At the r²SCAN level, the strontium manganese germanide Sr3Mn4Ge4 (space group I-43m, no. 217) shows a mean net atomic charge of Sr from Bader analysis of 1.36 e, a mean net atomic charge of Mn from Bader analysis of 0.41 e and a mean net atomic charge of Ge from Bader analysis of -1.43 e.
At the r²SCAN level, substitutional Li on the Hf site in cotunnite hafnium oxide (space group Pnma, no. 62) (1 in 8) shows a M_tot per cell of 3 Bohr magnetons and a maximum local spin moment of 0.514 Bohr magnetons.
At the r2SCAN with HSE06 band edges level, a vacancy on the O sublattice in K2Si2O5 (potassium disilicate) (space group Cc, no. 9) (site 4a at 0.4 0.08 0.22, in the growth that favours it most) (remark: further charges may be stable) shows a defect formation energy E^f for a mid-gap Fermi level of 0.75 eV.
According to derived from diffusion Monte Carlo on cohesion (with LDA's fixed nodes) and from the RPA on formation and cohesion (on r2SCAN's orbitals), MgBa4Si2N6 (space group Fddd, no. 70) has an amount by which the random phase approximation underestimates the cohesive energy of 0.12 eV/atom.
At the rVV10 level, the platinum manganese sulfide PtMnS4 (space group P2/m, no. 10) (remark: not the ground state) shows an incompressibility of 43 GPa.
According to r2SCAN and HSE06, the lithium niobium oxide Li3Nb4O12 (space group P1, no. 1) has a maximum longitudinal piezoelectric modulus e of 5.07 C/m2, a largest longitudinal piezoelectric charge coefficient of 50.4 pC/N, a highest piezoelectric d constant for shear deformation of 108 pC/N, a magnitude of the hydrostatic piezoelectric strain constant of 10.6 pC/N, a maximum longitudinal piezoelectric voltage coefficient of 92.5 mV m/N and a maximum thickness-mode electromechanical coupling coefficient k_t² of 36.2 %.
At the r²SCAN level, Y4AuTe (space group Pnma) shows an average atomic basin volume of yttrium from Bader analysis of 21.4 Å^3, an average atomic basin volume of gold from Bader analysis of 39.1 Å^3 and an average atomic basin volume of tellurium from Bader analysis of 40.5 Å^3.
At the r²SCAN level, the barium titanium oxide BaTiO (space group P4/nmm, no. 129) shows a ρ of 5.33 g/cm3, an energy relative to the most stable decomposition products of 251 meV per atom, a cohesive energy Ec of 4.89 eV/atom and a DOS at the Fermi level of 0.48 per eV per atom.
According to HSE06 with r2SCAN's spin-orbit shift, the 2D heterostructure GeSe/In2Se3-tet has a calculated energy gap of In2Se3-tet of 1.50 eV and a calculated energy gap of GeSe of 1.82 eV.
According to r2SCAN+rVV10, GaTe(20-1) covered by HfTe3(001) (remark: this method failed a lab check: work of separation) has a W_sep of 0.258 J/m2.
According to r²SCAN, BaMg2Al intermetallic (space group Cmcm, no. 63) has an electric field gradient Vzz at Ba of 10.3 ×10²¹ V/m², a Ba-site field-gradient asymmetry parameter of 0.56, a magnitude of the Ba quadrupole coupling constant of 58.9 MHz, a max. NQR freq. (Ba) of 30.9 MHz, an electric field gradient Vzz at Mg of 1.08 ×10²¹ V/m² and a Mg-site field-gradient asymmetry parameter of 0.10.
At the r²SCAN level, Sc3HfCu2 intermetallic (space group P4/mmm, no. 123) shows a DOS at the Fermi level (SOC included) of 0.75 per eV per atom and an atomisation energy per atom including spin-orbit effects of 4.46 eV/atom.
At the HSE06 level, a neutral vacancy on the Ti sublattice (site 1 of 2) in hafnium zirconium titanium nitride HfZr2Ti3N6 (space group P2/m, no. 10) (24-atom cell) shows a density of states N(E) averaged over approximately EF ± 0.4 eV of 0.270 states/eV per atom.
According to r²SCAN, AgBaSeF (space group P4/nmm, no. 129) has a net spin moment of 0.00 Bohr magnetons per atom.
At the r²SCAN level, Nb2Co21B6 (space group Fm-3m) shows a net magnetization of 1.02 T and a spin polarization P at the Fermi energy of -39 %.
At the r²SCAN level, the yttrium gallium sulfide Y6GaS4 (space group Cmcm, no. 63) shows a R(450 nm) of 37 %, a R(550 nm) of 51 %, a R(633 nm) of 56 % and a R(650 nm) of 56 %.
According to r²SCAN, the francium rubidium fluoride FrRb5F6 (space group C2/m, no. 12) has a m*_DOS (electrons) of 0.45 mₑ, an effective density of states in the conduction band at 300 K of 7.5e+18 per cm³, a ΔE to next CB of 1.88 eV, an effective mass of holes of 4.7 mₑ, a mdh* of 17 mₑ and a NV (300 K) of 1.8e+21 per cm³.
At the r²SCAN level, Ba2Sr8Ni intermetallic (space group P-1, no. 2) shows a Sr–Ni nearest-neighbor distance of 2.94 angstrom, a NN Sr–Sr separation of 4.14 angstrom and a Ba–Sr nearest-neighbor distance of 4.35 angstrom.
At the PET-MAD-S 1.6 (machine-learned potential) level, MgZnSn intermetallic (space group P63mc, no. 186) shows a lowest ω_opt(Γ) (< 0 if imaginary) of 61.17 1/cm.
At the r2SCAN+rVV10 level, the cesium manganese hafnium selenide Cs2MnHfSe4 (space group Fddd, no. 70) shows a Hf–Se nearest-neighbor distance of 2.50 angstrom, a Mn–Se nearest-neighbor distance of 2.54 angstrom and a Cs–Se nearest-neighbor distance of 3.78 angstrom.
According to LDA, Ti3PtSi4 (space group Pm) (+1.5% uniaxial strain along [001]) has a density of states N(E) averaged over approximately EF ± 0.2 eV of 0.617 states/eV per atom.
According to TM, MnAu2Ga intermetallic (space group Pmmm, no. 47) has a density of states N(E) averaged over approximately EF ± 0.4 eV of 0.460 states/eV per atom and a maximum local spin moment of 3.772 Bohr magnetons.
According to r2SCAN + SOC, CrTeSe (space group P3m1, no. 156) has a spin-only saturation magnetization μ₀M_s of 0.42 T.
At the r²SCAN level, RhPt4Cu4 intermetallic (space group I4/mmm, no. 139) shows an average interband contribution to Im(ε) in the 800–2500 nm range of 69.
According to r2SCAN+rVV10, GaAgGeSe4 (space group I-4, no. 82) has a Ge–Se nearest-neighbor distance of 2.37 angstrom, a Ga–Se nearest-neighbor distance of 2.43 angstrom and an Ag–Se nearest-neighbor distance of 2.63 angstrom.
At the r2SCAN with HSE06 band edges level, a vacancy on the La sublattice in Mo4La3O16F (space group P-1, no. 2) (site 2i at 0.11 0.16 0.24) shows a 0–0 transition energy for electron capture starting from charge state +1 of 2.89 eV, a relaxation energy E_rel (electron capture, initial charge +1) of 1.99 eV, a peak photon energy emitted if electron capture by the +1 charge state is radiative of 0.90 eV and a spectral width of the emission at T = 300 K (e⁻ capture, initial q = +1) of 0.85 eV.
At the optPBE-vdW level, AlTi2C MAX phase (space group P63/mmc, no. 194) (+4.5% biaxial strain in the (10-10) plane) shows a cell volume per atom of 15.1 Å³ per atom.
At the SevenNet-l3i5 (machine-learned potential) level, Ga3AlHgSb4Te (space group Pm, no. 6) shows a HgGa4Sb4Te–HgAl4Sb4Te mixing energy (R3m endmembers as reference) of -0.840 meV per atom.
According to r2SCAN+rVV10, CdMgLi4As2Te (space group P3m1, no. 156) has a ρ of 3.93 g/cm3, an energy relative to the most stable decomposition products of 20 meV per atom and a cohesive energy Ec of 2.89 eV/atom.
At the r²SCAN level, the cerium hafnium oxide CeHf7O16 (space group P1, no. 1) shows an electron polaron coupling constant α of 24.2, a Fröhlich α (holes) of 3.55, a h⁺ polaron binding energy of 268 meV, a h⁺ polaron eff. mass of 5.9 mₑ and a mean longitudinal optical phonon energy of 72 meV.
According to HSE06, AgLiBeGeS4 (space group I-4, no. 82) (remark: without LO-TO splitting) has a maximum zone-center phonon frequency (no LO-TO splitting) of 560 1/cm.
According to r2SCAN+rVV10, Ba3SiO (space group Pm-3m) has a fraction of incident sunlight absorbed by an opaque specimen of 62 %, a luminous transmittance of a 10 nm thick film of 38 % and an average interband contribution to Im(ε) in the 800–2500 nm range of 12.